First-principles data

According to r2SCAN, tetragonal BaMn₂Ge₂ (I4/mmm) has a net magnetization of 1.23 μB/atom. Experiment gives Al2SiO5 (P-1) a thermal conductivity of 14.2 W/(m K) (kyanite, polycrystal, 298 K). At the Boltzmann equation in r2SCAN level, kyanite (Al₂SiO₅) shows a Wigner coherence term as a fraction of the total lattice thermal conductivity at 300 K (r2SCAN, Boltzmann transport) of 3.57 %, a max-to-min anisotropy ratio of the phonon thermal conductivity at 300 K from r²SCAN BTE calculations of 1.24, a smallest eigenvalue of the κ_L tensor at 300 K (r2SCAN-BTE) of 21.46 W/(m·K), a mean relative phonon linewidth at 300 K (BTE, r2SCAN) of 0.77 % and an average lattice thermal conductivity at 300 K (r2SCAN) of 23.4 W/(m·K). At the WC level, trigonal MgCdZn₄S₆ (P3m1) (remark: doubtful: it includes the strain energy of another functional's geometry) shows an E_form of -0.87 eV atom⁻¹. According to HSE06, monoclinic Ba₂PbSiSe₆ (C2) has a volume per atom of 31.9 Å³ per atom. At the r2SCAN+rVV10 level, monoclinic C₁₁H₁₄ClN₃O (P2₁) shows an E_above_hull of 136 meV per atom, a cohesion energy of 4.77 eV atom⁻¹ and a density of 1.47 g/cm^3. At the r2SCAN level, Sr2AgNpS5 (Cmc21) shows a first-neighbor distance r(Ag–S) of 2.45 Å, a first-neighbor distance r(Np–S) of 2.51 Å and a first-neighbor distance r(Sr–S) of 2.93 Å. At the r2SCAN level, cubic Ti₃Ga₂N (P4₁32) shows a bulk modulus K of 170 GPa. At the r2SCAN level, monoclinic Ba₂Ag₂Al (C2/c) shows a rigidity modulus of 12.3 GPa, a Young's modulus (Y) of 32.4 GPa, a Poisson's ratio σ of 0.32, a density of 5.65 g/cm^3, a hydrostatic bulk modulus of 28.5 GPa and a universal anisotropy index A^U of 0.59. According to r2SCAN+rVV10, tetragonal CaMoO₄(101) covered by monoclinic Ni₃Sn₄(100) has a shortest interatomic distance across the interface of 1.88 Å. According to PBEsol, Zn3CdSSeTe2 (Cm) has a lowest zone-centre optic mode frequency (negative when imaginary) of 52.55 cm^-1. According to r2SCAN, FeSbTe (P21/c) has a volume per atom of 20.5 Å³ per atom. According to r2SCAN+rVV10 with HSE06 band edges, a vertical Sb₂Te₃/HfNBr heterostructure of monolayers has a CBO (top layer − the bottom layer) of -0.419 eV.